Computed values

Task: estimate the r2SCAN result for the Mg-Pt-Ag compound Mg₄PtAg [C2/m, #12].
Answer: Im ε_inter at ħω = 0.5 eV 46, Im ε_inter at ħω = 0.75 eV 39, Im ε_inter at ħω = 1 eV 41, Im ε_inter at ħω = 1.25 eV 25, Im ε_inter at ħω = 1.5 eV 18 and Im ε_inter at ħω = 2 eV 17

Task: estimate the vdW-DF-cx result for Sn2Si5C [I-4] (+1.2% biaxial strain in the (001) plane).
Answer: calculated bandgap energy 0.17 eV

Task: estimate the r2SCAN result for K₂₄Al₂Si₂Sb₆P₆Te [P3̄, #147].
Answer: E_form -0.61 eV per atom

Task: estimate the r2SCAN result for Pd2Au6Ga [P-1].
Answer: mean interband ε″ (800–2500 nm) 21

Task: estimate the r2SCAN result for the Ba-Zn-Sn compound Ba₂Zn₃Sn₅ [Ibam, #72].
Answer: Ba 5d contribution to N(EF) in states per eV per Ba atom 0.20, Zn 3d contribution to N(EF) in states per eV per Zn atom 0.008, Sn 5s contribution to N(EF) in states per eV per Sn atom 0.060 and Sn 5p contribution to N(EF) in states per eV per Sn atom 0.32

Task: estimate the r2SCAN result for the Ta-Pd-Zn compound TaPd₅Zn [P4/mmm, #123].
Answer: E_form -0.45 eV per atom

Task: estimate the r2SCAN+rVV10 result for the La-In-Bi compound LaInBi₃ [P2₁/m, #11].
Answer: ħω_p (intraband, unscreened) 2.96 eV, minimum unscreened ħω_p over polarizations 1.93 eV, lowest volume plasmon energy Ep 12.47 eV, plasmonic quality factor −ε1/ε2 at 633 nm 0.07, solar absorptivity of the opaque material 37 % and light transmittance τv of a 10 nm layer 16 %

Q: What does r2SCAN+rVV10 give for TiV2CN2 [P3m1] (on the lattice of TiW2CN2)?
A: The degree of spin polarisation around EF is -60.73 % and the maximum local spin moment is 0.676 μB.